Calculated properties

[PET-MAD-S 1.6 (machine-learned potential)] tetragonal ScAs2S4I (P4/mmm, No. 123): volume of the unit cell (8 atoms) = 219.8 Å³
[PBEsol] cubic HfRuRhGa intermetallic (F-43m, No. 216): volume of the unit cell (16 atoms) = 238.0 Å³
[PBE] hexagonal nickel nitride (Ni3N) (P6_322, No. 182): volume of the unit cell = 79.22 Å³, number of formula units Z = 2
[r2SCAN] trigonal Al2B6N5P3 (P3m1, No. 156): volume of the unit cell (Z = 1) = 148.8 Å³
[r2SCAN] monoclinic Co2Rh5Pt5 intermetallic (C2/m, No. 12): volume of the unit cell = 338.9 Å³, number of formula units Z = 2
[r2SCAN] trigonal zirconium hafnium nitride (ZrHfN2) (P3m1, No. 156): volume of the unit cell = 141.4 Å³, number of atoms in the cell = 12
[PET-MAD-S 1.6 (machine-learned potential)] Hg2SnGeP4 (I-4): volume of the unit cell (16 atoms) = 382.1 Å³
[PET-OMat-S (machine-learned potential)] tetragonal lead tin selenide (Pb6SnSe7) (I4/mmm, No. 139): volume of the unit cell (28 atoms) = 832.5 Å³, volume per atom = 29.73 Å³
[r2SCAN] MoC (P42mc): volume of the unit cell (Z = 4) = 82.72 Å³
[r2SCAN+rVV10] monoclinic C14H18BrF2NO3 (P2_1, No. 4): volume of the unit cell = 756.6 Å³, number of atoms in the cell = 78
[LDA] PdB (P-3m1): volume of the unit cell (4 atoms) = 42.48 Å³
[r2SCAN] orthorhombic Sc3Ni2Ga9 intermetallic (Immm, No. 71): volume of the unit cell (Z = 2) = 446.9 Å³, volume per atom = 15.96 Å³
[r2SCAN+rVV10] tetragonal SrLaBi intermetallic (I4/mmm, No. 139): volume of the unit cell (12 atoms) = 433.1 Å³
[N12] orthorhombic CoNi4Ag3 intermetallic (Cmmm, No. 65): volume of the unit cell (16 atoms) = 206.8 Å³
[WC] tetragonal lithium copper gallium selenide (LiCuGa2Se4) (I-42m, No. 121): volume of the unit cell = 356.1 Å³, number of atoms in the cell = 16
[SevenNet-0 (machine-learned potential)] ZrO2 (Pnma): volume of the unit cell (Z = 4) = 149.5 Å³, volume per atom = 12.46 Å³